Calculated properties

MgMn2F6 in R-3, absolute temperature 300 K by r2SCAN+U → ω at 50% κ_ph accumulation 45 cm⁻¹, ω at 90% κ_ph accumulation 136 cm⁻¹
Sr2GdO4 in Pbam, absolute temperature 300 K by r2SCAN → ω at 50% κ_ph accumulation 59 cm⁻¹, ω at 90% κ_ph accumulation 151 cm⁻¹